formula; symmetry; system; theory; remark; result
B6 Nb2 Ti1 V2; Cmmm, orthorhombic; -; r²SCAN; -; states at the Fermi level 0.22 per eV per atom
RaEu2PdO5; P4/mbm; -; r²SCAN; -; magnetisation 1.05 T
Br5 Ca1 Cd1 Rb1; C2/c, monoclinic; -; HSE06; -; calculated band gap 4.6 eV
Ag1 Ba1 Na1 Se4 Sn1(1 0 0) surface; I-4, tetragonal; slab thickness = 3.7 Å; HSE06; -; calculated smallest direct gap 2.818 eV
O5 S1 Sn2; P-42₁c, tetragonal; Cl substitutional on O, 8e (0.15, 0.32, 0.44); r²SCAN with HSE06 band edges; -; "transition level above valence band (+1/-1) 1.77 eV; transition level below conduction band (+1/-1) 2.82 eV"
LaMg2Cu2Ge2; R-3m; -; r²SCAN; -; states at the Fermi level 0.23 per eV per atom
Ca3ScNSb2; Immm; +1% uniaxial strain along [010], other dimensions held; HSE06; -; calculated band gap 0.4 eV
Pd2 Te3; Pmmn, orthorhombic; -; r²SCAN+rVV10 shifted to the HSE06 gap; -; "calculated onset above band gap 0.56 eV; onset of direct absorption at 10 per μm 1.30 eV; direct absorption at 589 nm 31 per μm; efficiency of an ideal solar cell 0.5 μm thick by direct absorption 11.1 %"
Br2 Cl1 Na3; Immm, orthorhombic; -; r²SCAN+rVV10; -; "hole mass (along a) 0.75 m_e; hole mass (along b) 3.7 m_e"
F6 V1 Zn1; P-1, triclinic; -; HSE06; -; calculated band gap 3.3 eV
Ir1 P1 Te1; P2₁3, cubic; -; r²SCAN; -; "elastic constant C44 95.45 GPa; Poisson's ratio (Hill average) 0.224; longitudinal speed of sound in a polycrystal 5.538 km/s; transverse speed of sound in a polycrystal 3.303 km/s; elastic Debye temperature 410.9 K"
Si(001)–Ir₂Si interface, with W segregated at the interface; -; -; r²SCAN with HSE06 band edges; this method failed its lab check; "electron barrier 0.71 eV; hole barrier 0.41 eV"